Simulation summary

r²SCAN+rVV10 run on CH3NH3InCl3 (space group Pm) finished: unit-cell volume (Z = 1) = 161.5 Å³, volume per atom = 13.46 Å³
r2SCAN run on Si2GeSn (space group R-3m) finished: unit-cell volume (hexagonal axes, 24 atoms) = 582.6 Å³
LDA run on boron nitride (BN) (space group Fmm2) finished: unit-cell volume (Z = 4) = 68.18 Å³, volume per atom = 8.523 Å³
SevenNet-0 (machine-learned potential) run on BaTiAs2O8 (space group P-3) finished: unit-cell volume = 181.9 Å³, number of atoms in the cell = 12, volume per atom = 15.16 Å³
PET-OMAD-S (machine-learned potential) run on CdBe2STe2 (space group C222) finished: unit-cell volume (Z = 2) = 247.8 Å³, volume per atom = 20.65 Å³
r2SCAN run on K2In2AsP (space group P-1) finished: unit-cell volume = 362.0 Å³, number of formula units Z = 2
vdW-DF-cx run on V3Pd4 intermetallic (space group P6/mmm) finished: unit-cell volume (Z = 1) = 96.91 Å³, volume per atom = 13.84 Å³
PET-OMat-S (machine-learned potential) run on TlCu3S2 (thallium copper sulfide) (space group C2/m) finished: unit-cell volume (Z = 4) = 439.4 Å³
AM05 run on YTiIr2Al intermetallic (space group I-4m2) finished: unit-cell volume = 180.3 Å³, number of formula units Z = 2
r²SCAN+rVV10 run on Ti2CF2 MXene finished: unit-cell volume (5 atoms) = 55.50 Å³
r2SCAN run on YMgFeCoGe2 (space group P-4m2) finished: unit-cell volume (Z = 2) = 210.8 Å³, volume per atom = 17.57 Å³
PET-OMat-S (machine-learned potential) run on AuSn (space group Immm) finished: unit-cell volume (4 atoms) = 94.95 Å³
PBEsol run on Ti4Sn2CN (space group P-3m1) finished: unit-cell volume = 114.6 Å³, number of formula units Z = 1
r2SCAN run on Bi3AsO7 (space group P-1) finished: unit-cell volume = 312.8 Å³, number of atoms in the cell = 22
HSE06 run on NaCa3Mg8P7S (space group P3m1) finished: unit-cell volume (Z = 1) = 434.0 Å³, volume per atom = 21.70 Å³
r2SCAN run on Li3Nb4O12 (lithium niobium oxide) (space group P1) finished: unit-cell volume (19 atoms) = 215.3 Å³
r2SCAN run on HfNb3Re2B4 (space group Amm2) finished: unit-cell volume = 244.2 Å³, number of formula units Z = 2
r²SCAN+rVV10 run on AcMg3Sb3 (space group R-3) finished: unit-cell volume (hexagonal axes, Z = 6) = 1352 Å³
rigid-ion Morse (force field) run on magnesium metagermanate (MgGeO3) (space group Cm) finished: unit-cell volume (20 atoms) = 217.6 Å³, volume per atom = 10.88 Å³
SevenNet-l3i5 (machine-learned potential) run on MgAg2SnTe4 (space group P-42m) finished: unit-cell volume = 275.8 Å³, number of formula units Z = 1
r2SCAN run on Cu2TlSe2 (copper thallium selenide) (space group I4/mmm) finished: unit-cell volume (Z = 2) = 212.6 Å³, volume per atom = 21.26 Å³
rVV10 run on HfMn2S6 (hafnium manganese sulfide) (space group P-3m1) finished: unit-cell volume (9 atoms) = 176.8 Å³, volume per atom = 19.65 Å³
r2SCAN run on Mn6AlSi (manganese aluminum silicide) (space group P4/mmm) finished: unit-cell volume (8 atoms) = 101.4 Å³
PBEsol run on In2GaN3 (space group Cm) finished: unit-cell volume (Z = 4) = 336.8 Å³, volume per atom = 14.03 Å³